Simulation summary

Sr3Ca4Sn3N2 in Cmmm, no. 65
functional: r2SCAN
L*: 69
color coordinate a*: 2
b* coordinate in CIELAB colour space: -1
C* value in CIELAB color space: 2

Mg8Rh2Cu in C2/m, no. 12
functional: r2SCAN
L*: 83
color coordinate a*: -2
b* coordinate in CIELAB colour space: 0.00
C* value in CIELAB color space: 2

Zr3CuC in Cmcm
functional: r2SCAN
L*: 74
color coordinate a*: 5
b* coordinate in CIELAB colour space: 13
C* value in CIELAB color space: 14

In3Ga8Al3 in Immm, no. 71
functional: r2SCAN
L*: 95
color coordinate a*: 0.00
b* coordinate in CIELAB colour space: 0.00
C* value in CIELAB color space: 0.00

HfCuZn in Immm, no. 71
functional: r2SCAN
L*: 81
color coordinate a*: -1
b* coordinate in CIELAB colour space: 10
C* value in CIELAB color space: 10

Sr2Cu3Si2 in C2/m
functional: r2SCAN
L*: 75
color coordinate a*: -2
b* coordinate in CIELAB colour space: 6
C* value in CIELAB color space: 6

Ti5Sn2As2 in Cmce, no. 64
functional: r2SCAN
L*: 73
color coordinate a*: 0.00
b* coordinate in CIELAB colour space: 1
C* value in CIELAB color space: 1

ScIrPdIn in F-43m, no. 216
functional: r2SCAN
L*: 71
color coordinate a*: 5
b* coordinate in CIELAB colour space: 0.00
C* value in CIELAB color space: 5

Hf2RuAu6 in C2/m, no. 12
functional: r2SCAN
L*: 77
color coordinate a*: 1
b* coordinate in CIELAB colour space: -2
C* value in CIELAB color space: 2

CrAlGe in Fdd2, no. 43
functional: r2SCAN
L*: 75
color coordinate a*: 1
b* coordinate in CIELAB colour space: -4
C* value in CIELAB color space: 4

Am2O2Cl in P-3m1, no. 164
functional: r2SCAN
L*: 47
b* coordinate in CIELAB colour space: -3
C* value in CIELAB color space: 3

Cu2Ag3In4 in C2/m
functional: r2SCAN
L*: 88
color coordinate a*: 1
b* coordinate in CIELAB colour space: 3
C* value in CIELAB color space: 3

Sc3Rh3Ge2Si in P-62m, no. 189
functional: r2SCAN
L*: 72
color coordinate a*: 5
b* coordinate in CIELAB colour space: -2
C* value in CIELAB color space: 5

La8Ag2Zn in C2/m
functional: r2SCAN
L*: 86
color coordinate a*: -1
b* coordinate in CIELAB colour space: 3
C* value in CIELAB color space: 3

LaMg3Ni in P21/m, no. 11
functional: r2SCAN
L*: 83
color coordinate a*: 1
b* coordinate in CIELAB colour space: 1
C* value in CIELAB color space: 1

TiN in P63/mmc, no. 194
functional: r2SCAN
L*: 81
color coordinate a*: -4
b* coordinate in CIELAB colour space: 19
C* value in CIELAB color space: 19

SrCoRuP2 in I-4m2, no. 119
functional: r2SCAN
L*: 71
color coordinate a*: 1
b* coordinate in CIELAB colour space: 1
C* value in CIELAB color space: 2

Ti3TaN in C2/m, no. 12
functional: r2SCAN
L*: 78
color coordinate a*: 1
b* coordinate in CIELAB colour space: 4
C* value in CIELAB color space: 5

RbHgTe in Imm2
functional: r2SCAN+rVV10
L*: 60
color coordinate a*: 3
b* coordinate in CIELAB colour space: 1
C* value in CIELAB color space: 4

Pt6AgIn8 in R-3, no. 148
functional: r2SCAN
L*: 80
color coordinate a*: 1
b* coordinate in CIELAB colour space: 4
C* value in CIELAB color space: 4

Sc5Pt2Ga5 in C2/m, no. 12
functional: r2SCAN
L*: 77
color coordinate a*: 0.00
b* coordinate in CIELAB colour space: 0.00
C* value in CIELAB color space: 0.00

Pt5InGa in P4/mmm, no. 123
functional: r2SCAN
L*: 81
color coordinate a*: -1
b* coordinate in CIELAB colour space: -2
C* value in CIELAB color space: 2

Sc2Ir3Si5 in Ibam
functional: r2SCAN
L*: 71
color coordinate a*: 3
b* coordinate in CIELAB colour space: -2
C* value in CIELAB color space: 3

YPtIn in P-62m, no. 189
functional: r2SCAN
L*: 76
color coordinate a*: -1
b* coordinate in CIELAB colour space: -1
C* value in CIELAB color space: 1

antiperovskite La3InO in Pm-3m, no. 221
functional: r2SCAN+rVV10
L*: 81
color coordinate a*: 5
C* value in CIELAB color space: 5

La2Pd8P in Amm2, no. 38
functional: r2SCAN
L*: 81
color coordinate a*: 0.00
b* coordinate in CIELAB colour space: 4
C* value in CIELAB color space: 4

PrNi2Si2 in I4/mmm
functional: r2SCAN
L*: 66
color coordinate a*: 6
b* coordinate in CIELAB colour space: -4
C* value in CIELAB color space: 7

Cu3RuS4 in I-42m, no. 121
functional: r2SCAN
L*: 83
color coordinate a*: -1
b* coordinate in CIELAB colour space: 11
C* value in CIELAB color space: 11

Ta3Ru2Pt in Cmmm, no. 65
functional: r2SCAN
L*: 79
color coordinate a*: -1
b* coordinate in CIELAB colour space: -2
C* value in CIELAB color space: 3

ZrIrGa in P-62m, no. 189
functional: r2SCAN
L*: 77
color coordinate a*: -4
b* coordinate in CIELAB colour space: -2
C* value in CIELAB color space: 4

ordered TiIn0.2Al0.8 in P4/mmm, no. 123
functional: r2SCAN
L*: 76
color coordinate a*: -1
b* coordinate in CIELAB colour space: 2
C* value in CIELAB color space: 2

YZr2Cu6 in P6/mmm, no. 191
functional: r2SCAN
L*: 83
color coordinate a*: 6
b* coordinate in CIELAB colour space: 13
C* value in CIELAB color space: 14